Calculated properties

CsCl-type FeRh(110) | r2SCAN (remark: on (110), O next to Fe, H to Rh) | barrier to splitting adsorbed H2O in r2SCAN 0.66 eV | barrier to splitting gaseous H2O in r2SCAN 0.11 eV | transition-state energy for splitting H2O in r2SCAN 0.111 eV